Calculated properties

Within r²SCAN, Co5Pd2 (space group C2/m) (remark: another spin order may be lower) is found to have a total magnetic moment of 9.95 μB/formula unit. Within r²SCAN, VP2 (space group C2/m) is found to have a total magnetic moment of 0.00 μB/formula unit. Within r²SCAN+rVV10, LaZrN2 (space group R-3m) is found to have a total magnetic moment of 0.00 μB/formula unit. Within r²SCAN+SOC, FeRhSi2 (space group P4/mmm) (remark: another spin order may be lower) is found to have a total magnetic moment of 1.19 μB/formula unit. Within r²SCAN, KPd2Pb2 (space group I4/mmm) is found to have a total magnetic moment of 0.00 μB/formula unit. Heusler Co2FeSn (space group Fm-3m) was studied in r²SCAN, where its total magnetic moment equals 6.0 μB/formula unit. Tl2CuPdCl6 (space group P2_1) was studied in r²SCAN+rVV10 (remark: the magnetic order is undecided), where its total magnetic moment equals 1.0 μB/formula unit. Fe2CoNi (space group P4/mmm) was studied in GGA-PBEsol, where its total magnetic moment equals 7.74 μB/formula unit. Heusler Ni2HfAl (space group Fm-3m) was studied in rVV10, where its total magnetic moment equals 0.00 μB/formula unit. Within r²SCAN+rVV10, AlPS4 (space group I-4) is found to have a total magnetic moment of 0.00 μB/formula unit. EuPb3 (space group P4/mmm) was studied in DFT-LDA, where its total magnetic moment equals 0.00 μB/formula unit. Within HSE, Ba15PbZr4Ti12O48 (space group R3m) is found to have a total magnetic moment of 0.00 μB/formula unit. Within WC, KLaV2O6 (space group P4/mmm) (remark: another spin order may be lower) is found to have a total magnetic moment of 1.63 μB/formula unit. Fe3As2 (space group P-3m1) was studied in DFT-LDA (remark: another spin order may be lower), where its total magnetic moment equals 0.61 μB/formula unit. V3GeC (space group Cmcm) was studied in r²SCAN+rVV10, where its total magnetic moment equals 0.00 μB/formula unit. Co3N (space group P-6m2) was studied in DFT-LDA (remark: another spin order may be lower), where its total magnetic moment equals 3.46 μB/formula unit. Within r²SCAN, Ti4Re2Co3Be (space group P4/mmm) is found to have a total magnetic moment of 0.00 μB/formula unit. InGaSe2S (space group Cc) was studied in r²SCAN, where its total magnetic moment equals 0.00 μB/formula unit. Within MS2, rock-salt CrN (remark: not the ground state) is found to have a total magnetic moment of 2.78 μB/formula unit. Within r²SCAN, WC (space group Fm-3m) is found to have a total magnetic moment of 0.00 μB/formula unit. Within r²SCAN+rVV10, K2LiCrSe4 (space group Fddd) is found to have a total magnetic moment of 1.00 μB/formula unit. Li3Ni3MnO8 (space group C2/m) was studied in r²SCAN+U, where its total magnetic moment equals 4.00 μB/formula unit. Within r²SCAN, La3Fe2Ti2O12 (space group R3) is found to have a total magnetic moment of 0.00 μB/formula unit. Within r²SCAN+U+rVV10, NaCuO2 (space group P2_1/c) is found to have a total magnetic moment of 0.00 μB/formula unit.